monoclinic F4 Sb1 Tl1 in C2, -2% (001) biaxial strain
functional: HSE06+BSE
binding energy E$_{b}$ of the lowest-energy direct exciton: 1.230 eV
E$_{X}$ (lowest bright state): 4.194 eV
refractive index at 589 nm including excitonic effects: 1.903

orthorhombic Al1 O4 V1 in Cmcm
functional: HSE06+BSE
binding energy E$_{b}$ of the lowest-energy direct exciton: 1.244 eV
E$_{X}$ (lowest bright state): 3.559 eV
refractive index at 589 nm including excitonic effects: 2.133

YSF in Pnma, -3% biaxial strain in the (001) plane, other dimensions held
functional: HSE06+BSE
binding energy E$_{b}$ of the lowest-energy direct exciton: 0.699 eV
E$_{X}$ (lowest bright state): 3.749 eV
refractive index at 589 nm including excitonic effects: 2.366

orthorhombic O2 Se1 in Pmc2$_{1}$, uniaxially strained by +1% along [010]
functional: HSE06+BSE
binding energy E$_{b}$ of the lowest-energy direct exciton: 1.268 eV
E$_{X}$ (lowest bright state): 4.246 eV
refractive index at 589 nm including excitonic effects: 2.117
experiment: unstrained O2 Se1 (P42/mbc): refractive index = 1.76 (at 589 nm)

orthorhombic Al1 Nb1 O4 in Cmmm, uniaxially strained by +1.5% along [100]
functional: HSE06+BSE
binding energy E$_{b}$ of the lowest-energy direct exciton: 0.555 eV

BaSnV2O8 in P-3m1
functional: HSE06+BSE
binding energy E$_{b}$ of the lowest-energy direct exciton: 1.766 eV
E$_{X}$ (lowest bright state): 3.840 eV
refractive index at 589 nm including excitonic effects: 1.931

scheelite-type CaMoO$_{4}$, shear strain of +6.75% between the [110] and [001] directions
functional: G0W0+BSE
binding energy E$_{b}$ of the lowest-energy direct exciton: 1.427 eV
E$_{X}$ (lowest bright state): 4.491 eV
refractive index at 589 nm including excitonic effects: 2.031
experiment: unstrained CaMoO4 (powellite, tetragonal, I41/a): refractive index = 1.974 (at 589 nm)

RbMgTlF4 in I4mm
functional: HSE06+BSE
binding energy E$_{b}$ of the lowest-energy direct exciton: 0.970 eV
E$_{X}$ (lowest bright state): 4.381 eV
refractive index at 589 nm including excitonic effects: 1.811

1:2 ordered perovskite Ba$_{3}$MgTa$_{2}$O$_{9}$, under 3 GPa pressure
functional: HSE06+BSE
remark: doubtful: the reference from which the result counts may be unsound
binding energy E$_{b}$ of the lowest-energy direct exciton: 0.633 eV

monoclinic Ca2 O8 Se1 W1 in P2/c, uniaxially strained by +2.25% along [100]
functional: HSE06+BSE
binding energy E$_{b}$ of the lowest-energy direct exciton: 1.500 eV
E$_{X}$ (lowest bright state): 4.888 eV
refractive index at 589 nm including excitonic effects: 1.938

hexagonal C1 Mn1 N2 in P6$_{3}$/mmc
functional: G0W0+BSE
remark: not the ground state
binding energy E$_{b}$ of the lowest-energy direct exciton: 0.513 eV
refractive index at 589 nm including excitonic effects: 2.031

SbSeCl in P63mc, sheet, 2 layers
functional: G0W0+BSE
binding energy E$_{b}$ of the lowest-energy direct exciton: 0.335 eV
E$_{X}$ (lowest bright state): 1.769 eV

triclinic C$_{3}$H$_{5}$N$_{9}$ in P$\bar{1}$, under 1.5 GPa pressure
functional: HSE06+BSE
binding energy E$_{b}$ of the lowest-energy direct exciton: 1.188 eV
E$_{X}$ (lowest bright state): 3.634 eV
refractive index at 589 nm including excitonic effects: 1.835

monoclinic Ca1 O7 Ti2 Zr1 in C2
functional: HSE06+BSE
binding energy E$_{b}$ of the lowest-energy direct exciton: 1.091 eV
E$_{X}$ (lowest bright state): 4.510 eV
refractive index at 589 nm including excitonic effects: 2.156

AgBC4N4 in P-43m, +0.75% uniaxial strain along [111]
functional: HSE06+BSE
binding energy E$_{b}$ of the lowest-energy direct exciton: 1.866 eV
E$_{X}$ (lowest bright state): 4.301 eV
refractive index at 589 nm including excitonic effects: 1.678